perovskite CdSnO₃ by GGA-PBEsol → volume of the unit cell (20 atoms) 241.5 Å³
ScZrPb (P4/nmm) by r²SCAN → volume of the unit cell 146.2 Å³, number of formula units Z 2
ZrCu₂Sn (Fm3̄m) by vdW-DF-C09 → volume of the unit cell 259.6 Å³, number of atoms in the cell 16
KBaSb (P63/mmc) by vdW-DF3-opt2 → volume of the unit cell 226.4 Å³, number of atoms in the cell 6
Ta₅WCr₄ (P4/mmm) by GGA-PBEsol → volume of the unit cell 148.4 Å³, number of atoms in the cell 10
Ba₄CuGaN₄ (Cmmm) by optB86b-vdW → volume of the unit cell 435.4 Å³, number of atoms in the cell 20, volume per atom 21.77 Å³
Sc₂Sb₄O₈BrCl (I4/mmm) by GGA-PBEsol → volume of the unit cell 468.4 Å³, number of formula units Z 2, volume per atom 14.64 Å³
Ta₂NiPtSi₂ (P4̄m2) by mBEEF → volume of the unit cell 95.25 Å³, number of formula units Z 1
Ge₃BiGaTe₆ (R3m) by DFT-LDA → volume of the unit cell (hexagonal axes, 33 atoms) 902.1 Å³
2H-SiC (P63mc) by MACE-MPA-0 (machine-learned potential) → volume of the unit cell 42.48 Å³, number of formula units Z 2
CaPd₂Si₂ (I4/mmm) by LAK → volume of the unit cell (Z = 2) 178.6 Å³, volume per atom 17.86 Å³
Bi₇Cu₈TcO₈Se₈ (P4mm) by r²SCAN → volume of the unit cell (Z = 1) 550.7 Å³, volume per atom 17.21 Å³
WReS₃Se (P3m1) by rVV10 → volume of the unit cell (12 atoms) 229.8 Å³
PdAu₅ (Cmmm) by r2SCAN+rVV10 → volume of the unit cell 201.2 Å³, number of atoms in the cell 12
BeHg₂Cd₂Te₅ (R3m) by PBEsol+D3(BJ) → volume of the unit cell (hexagonal axes) 923.3 Å³, number of atoms in the cell 30
CsCdP (Cmce) by r2SCAN+rVV10 → volume of the unit cell (24 atoms) 810.2 Å³